According to r²SCAN, Mg3La4Y (P4/mmm) has a unit-cell volume of 261.1 Å³ and a number of formula units Z of 1.
At the r²SCAN level, NiTh$_2$N$_3$ (Immm) shows a volume of the unit cell of 170.9 Å³ and a number of atoms in the cell of 12.